compound; symmetry; functional; E(lowest collinear) − E(spin spiral) [meV per magnetic atom]; spin-spiral period length 2π/q [Å]; canting angle from collinear alignment of the spin spiral's closest spins that rotate relative to each other [degrees]; spin-spiral rotation angle per unit length [° per nm]
monoclinic Ba₅Ru₂O₁₁; C2/c, no. 15; DFT (r2SCAN); 0.8; 16; 62; 226